Computed values

orthorhombic intermetallic Pd3Cu3Al2 in Pmmm / r²SCAN / formation energy -0.50 eV per atom
tetragonal magnesium potassium aluminum telluride (Mg2KAlTe4) in I-42m / GGA-PBEsol (remark: doubtful: it relaxed to a cell whose proportions differ from the given one's by over 8%) / theoretical bandgap energy 1.46 eV
hexagonal intermetallic SrPt2Cu3 in P6/mmm / r²SCAN / stiffness coefficient c11 165 GPa / stiffness coefficient c12 83.6 GPa / stiffness coefficient c13 96.1 GPa / stiffness coefficient c33 254 GPa / stiffness coefficient c44 57.9 GPa
Y2SiO5(10-1) (C2/c) covered by InSe(0001) (R3m) / r²SCAN+rVV10 / work of separation (WoS) 0.293 J/m² / minimum interfacial distance 3.01 Å / interface dipole barrier -0.475 eV
rhombohedral GeSi4 in R-3m / PET-OMat-S (machine-learned potential) / mean atomic volume 21.0 Å³ per atom
monoclinic intermetallic Ir2Ga in C2/m / r²SCAN / average Bader volume per Ir atom 16.1 Å³ / average Bader volume per Ga atom 10.4 Å³
tetragonal barium magnesium gallium nitride (BaMg2Ga2N4) in P4/m / HSE / formation energy -0.66 eV per atom
antifluorite Mg2Si, biaxially strained by -1% in the (001) plane / WC (remark: doubtful: the gap is so narrow that the bands may be crossed or inverted) / theoretical smallest valence-to-conduction band gap at the same k-point 1.933 eV; vs observed: unstrained Mg2Si (fluorite, Fm-3m): smallest direct gap 2.1 eV (Γ15 to Γ1 transition, from optical spectra)
cubic platinum mercury antimonide (PtHgSb) in F-43m / r²SCAN+rVV10 / net magnetization 0.00 μB/atom
tetragonal gold zirconium germanide (Au2ZrGe) in P4/mmm / r²SCAN / main component Vzz of the EFG tensor at Zr 4.87 ×10²¹ V/m² / (Vxx − Vyy)/Vzz at the Zr site 0.00 / Zr quadrupolar coupling constant CQ (absolute value) 20.7 MHz / highest zero-field quadrupole resonance frequency of the Zr nuclei 6.21 MHz / main component Vzz of the EFG tensor at Ge 23.9 ×10²¹ V/m² / (Vxx − Vyy)/Vzz at the Ge site 0.00
MnPdRuO6 in C2/c / r²SCAN+U / main component Vzz of the EFG tensor at Mn -2.44 ×10²¹ V/m² / (Vxx − Vyy)/Vzz at the Mn site 0.67 / Mn quadrupolar coupling constant CQ (absolute value) 19.4 MHz / highest zero-field quadrupole resonance frequency of the Mn nuclei 5.43 MHz / main component Vzz of the EFG tensor at Ru 2.56 ×10²¹ V/m² / (Vxx − Vyy)/Vzz at the Ru site 0.75
α-quartz SiO2 in P3_221, N–As defect pair (N_{O}–As_{Si}) / HSE (remark: shallow levels aren't counted) / highest stable charge state q_max 1 e